When orthorhombic SiP2 [Pbam, orthorhombic] is calculated with r2SCAN+rVV10, the B/G ratio is 1.40, the longitudinal speed of sound is 4.59 km s⁻¹, the shear sound velocity is 2.77 km s⁻¹, the Debye velocity is 3.07 km s⁻¹, the Θ_D is 333 K and the amorphous limit of the lattice thermal conductivity is 0.75 W/mK.
When ZnCu2NiY [Imm2, orthorhombic] is calculated with r2SCAN meta-GGA (remark: metallic, and in good metals electrons carry most of the heat), the B/G ratio is 3.91, the longitudinal speed of sound is 4.52 km s⁻¹, the shear sound velocity is 1.97 km s⁻¹, the Debye velocity is 2.23 km s⁻¹, the Θ_D is 265 K and the amorphous limit of the lattice thermal conductivity is 0.75 W/mK.
We ran r2SCAN meta-GGA on Ta2O5 [C2/m, monoclinic] and found that its B/G ratio is 3.39, its longitudinal speed of sound is 6.29 km s⁻¹, its shear sound velocity is 2.90 km s⁻¹, its Debye velocity is 3.26 km s⁻¹, its Θ_D is 405 K and its amorphous limit of the lattice thermal conductivity is 1.2 W/mK. In the lab, Ta2O5 (phase not stated) shows a longitudinal speed of sound of 4.8 km/s (textured sputtered film, surface acoustic waves) and a transverse speed of sound of 2.6 km/s (textured polycrystalline sputtered film).
We ran r2SCAN meta-GGA on Sc2Sb [I4/mmm, tetragonal] (remark: metallic, and in good metals electrons carry most of the heat) and found that its B/G ratio is 1.92, its longitudinal speed of sound is 4.92 km s⁻¹, its shear sound velocity is 2.73 km s⁻¹, its Debye velocity is 3.04 km s⁻¹, its Θ_D is 316 K and its amorphous limit of the lattice thermal conductivity is 0.71 W/mK.
We ran r2SCAN+rVV10 on BiY3Te2 [Immm, orthorhombic] (remark: metallic, and in good metals electrons carry most of the heat) and found that its B/G ratio is 2.01, its longitudinal speed of sound is 4.00 km s⁻¹, its shear sound velocity is 2.19 km s⁻¹, its Debye velocity is 2.44 km s⁻¹, its Θ_D is 234 K and its amorphous limit of the lattice thermal conductivity is 0.49 W/mK.
We ran r2SCAN meta-GGA on PtRhMg6 [I4/mmm, tetragonal] (remark: metallic, and in good metals electrons carry most of the heat) and found that its B/G ratio is 1.72, its longitudinal speed of sound is 4.59 km s⁻¹, its shear sound velocity is 2.62 km s⁻¹, its Debye velocity is 2.92 km s⁻¹, its Θ_D is 327 K and its amorphous limit of the lattice thermal conductivity is 0.78 W/mK.
When Sc4Y3S8 [C2/m, monoclinic] is calculated with r2SCAN meta-GGA (remark: metallic, and in good metals electrons carry most of the heat), the B/G ratio is 1.56, the longitudinal speed of sound is 6.57 km s⁻¹, the shear sound velocity is 3.87 km s⁻¹, the Debye velocity is 4.29 km s⁻¹, the Θ_D is 466 K and the amorphous limit of the lattice thermal conductivity is 1.1 W/mK.
When AlZn11Hf [C2/m, monoclinic] is calculated with r2SCAN meta-GGA (remark: metallic, and in good metals electrons carry most of the heat), the B/G ratio is 1.70, the longitudinal speed of sound is 4.86 km s⁻¹, the shear sound velocity is 2.79 km s⁻¹, the Debye velocity is 3.10 km s⁻¹, the Θ_D is 377 K and the amorphous limit of the lattice thermal conductivity is 0.97 W/mK.